Formula & Symmetry & Functional & Result \\
\hline
Ag1 Te2 Tl3 & P2$_{1}$/c & PET-OMAD-S (machine-learned potential) & unit-cell volume (24 atoms) 711.2 Å³ \\
Be1 Eu2 Ni1 Si2 & P$\bar{6}$m2 & r2SCAN & unit-cell volume 118.7 Å³; number of atoms in the cell 6; volume per atom 19.79 Å³ \\
Ca2 Ge1 Mg2 Sn1 & Imma & r2SCAN+SOC & unit-cell volume 614.0 Å³; number of formula units Z 4; volume per atom 25.58 Å³ \\
Bi4 Hg1 Pb2 Zn1 & I$\bar{4}$ & LDA & unit-cell volume 567.5 Å³; number of formula units Z 2 \\
Cd1 Rh2 Te1 & P4/nmm & r2SCAN & unit-cell volume (8 atoms) 169.1 Å³ \\
Ge1 Na2 P2 Se6 & C2/m & r2SCAN+rVV10 & unit-cell volume 567.8 Å³; number of atoms in the cell 22 \\
B3 Fe7 & P6$_{3}$mc & r2SCAN & unit-cell volume 191.4 Å³; number of formula units Z 2 \\
Al4 Au3 Ir1 La2 & P$\bar{4}$m2 & r2SCAN & unit-cell volume (10 atoms) 202.4 Å³; volume per atom 20.24 Å³ \\